Simulation summary

Formula & Symmetry & Case & Functional & Harmonic mean of the directional hole effective masses [mₑ] \\
\hline
monoclinic Sr₆TeS₄Se & C2/m & at 0.5 GPa & DFT-r2SCAN & 0.541 \\